First-principles data

EuAu3(CN)6·3H2O (P63/mcm) was studied in PBEsol+U, where its frequency of the highest polar LO mode equals 3541 1/cm.
An ultrathin sheet of hafnium tantalum selenide (Hf3TaSe8) was studied in r2SCAN+D3(BJ), where its DOS near EF (about ±0.4 eV) equals 0.298 states/eV per atom.
Within DFT (r2SCAN), delafossite CoPdO2 (R-3m) is found to have a phonon cutoff energy of 90 meV.
3C-Ag (111) with a tetragonal Ta5Ge3 (101) overlayer was studied in r2SCAN+rVV10, where its work of separation per unit area equals 2.39 J/m², its shortest distance across the interface equals 2.66 angstrom and its contact potential difference Φ(Ta5Ge3) − Φ(Ag) equals -0.289 eV.
lanthanum cobalt gallium carbide (La2Co2Ga2C) (#12) was studied in DFT (r2SCAN), where its plasma frequency ωp equals 2.02 eV, its rms electron group velocity at EF equals 2.48 ×10⁵ m/s, its product of resistivity and mean free path equals 33.1 ×10⁻¹⁶ Ω m², its lowest plasma frequency ωp equals 1.66 eV, its ωp,max equals 2.31 eV and its ρλ product along the best axis equals 26.7 ×10⁻¹⁶ Ω m².
Within r2SCAN+rVV10, calcium yttrium telluride (CaY2Te4) (#10) is found to have an elastic constant C44 of 24.6 GPa, an elastic constant C55 of 29.2 GPa, an elastic constant C66 of 27.1 GPa, an elastic constant C15 of -12.5 GPa, an elastic constant C25 of 8.1 GPa and an elastic constant C35 of -2.7 GPa.
Ba2ZnTe2F2 (#115) was studied in r2SCAN+rVV10, where its bulk elastic modulus equals 47 GPa.
ordered Cu3Ta0.5Nb0.5S4 (#115) was studied in r2SCAN + spin-orbit coupling, where its thermoelectric power of the undoped crystal at 900 K with density-of-states scattering equals 151 μV K⁻¹.
indium tin vanadium chloride (InSn2VCl8) (#2) was studied in r2SCAN+U+rVV10, where its electron band mass equals 6.20 m0.
the Au-Ag-Bi compound AuAg2Bi4 (#12) (at the lattice parameters of AuAg2Sn4) was studied in PET-OMAD-S (machine-learned potential), where its bulk elastic modulus equals 121 GPa.
HgZnSn2Sb4 (I-4) (+3% shear strain between [110] and [001]) was studied in DFT (r2SCAN), where its strain-induced change in total energy equals 2.723 meV atom⁻¹ and its τ_shear equals 0.897 GPa.
Within DFT (r2SCAN), the (110) surface plane of silver orthoarsenate (Ag3AsO4) (#218) is found to have a surface formation energy of 0.40 J/m².
barium palladium tin antimonide (Ba2Pd4SnSb3) (#115) was studied in DFT (r2SCAN), where its mean Ba Bader volume equals 25.9 Å^3, its mean Pd Bader volume equals 22.5 Å^3, its mean Sn Bader volume equals 23.7 Å^3 and its mean Sb Bader volume equals 26.4 Å^3.
Within DFT (r2SCAN), the W-Ni-Al compound WNi9Al2 (#123) is found to have a density of states at the Fermi level with spin-orbit coupling of 0.25 per eV per atom and an E_coh with spin-orbit coupling of 4.97 eV atom⁻¹.
FeCd2Al3Ga3 (P-62m) was studied in PBEsol+SOC, where its magnetization M equals 0.05 μB/atom.
the Zr-Ru compound Zr3Ru (#71) was studied in DFT (r2SCAN), where its elastic constant C44 equals 66.3 GPa, its elastic constant C55 equals 70.8 GPa and its elastic constant C66 equals 39.0 GPa.